First-principles data

formula	symmetry	system	method	remark	result
ordered Mg0.25Hg0.25Cd0.5Se	No. 121	iron at the magnesium position	r²SCAN+rVV10 with HSE06 band edges	-	(+1/0) level relative to the valence band maximum 0.96 eV; (+1/0) level's depth below the conduction band minimum 0.65 eV
SrMgZnSi2	No. 119	-	HSE12s	-	density of states within about 0.2 eV of the Fermi energy 0.139 states/eV per atom; shear modulus (VRH average) 46.23 GPa; Hill-averaged Young's modulus 110.6 GPa; elastic modulus C11 123.2 GPa; elastic modulus C12 25.48 GPa; elastic modulus C13 31.01 GPa
C11H19Cl2FeN2PS	P-1	-	r²SCAN+rVV10	-	volume per atom 10 A^3/atom
MoReS4	-	neutral molybdenum antisite on the rhenium site (site 2 of 2) in a sheet, 36-atom cell, from the pure elements	DFT-HSE06	doubtful: it includes the strain energy of another functional's geometry	formation energy -1.0 eV